formula & symmetry & case & method & result \\
\hline
Ge₂Te₃ & R3̄m & - & r2SCAN+rVV10 & states at Fermi level with spin-orbit coupling 0.53 per eV per atom \\
Ti₅TaC₆ & C2/m & (101̄) slab, outermost layer Ti₅TaC₆, subsurface Ti₅TaC₆ & r²SCAN & tensile surface stress averaged over directions 3.7 N/m \\
ZrP₂Se & Pm & - & HSE06 & calculated least direct gap 1.27 eV; calculated band gap with spin-orbit coupling 0.13 eV; calculated least direct gap with spin-orbit coupling 1.26 eV \\
TiCoNi₂Al₂ & - & (010) slab, ~12 Å thick, indexed on the ordered crystal's axes, outermost Al replaced by Ge & MS1 & density of states within about 0.2 eV of the Fermi level 0.630 states/eV per atom \\
In5As3Se3 & Pmm2 & - & r2SCAN+rVV10 & mean phonon frequency (In) 122 cm-1; mean phonon frequency (As) 176 cm-1; mean phonon frequency (Se) 134 cm-1 \\
BaYbAsBr & R3m & - & r2SCAN+rVV10 & magnetisation 0.005 T; spin polarisation at Fermi level -72 % \\
Ir₇Si & Fm3̄m & - & r²SCAN & field gradient Vzz (Si) 0.00 ×10²¹ V/m² \\
In2Ga2AsSb3 & P4mm & - & AM05 & density of states within about 0.2 eV of the Fermi level 0.578 states/eV per atom \\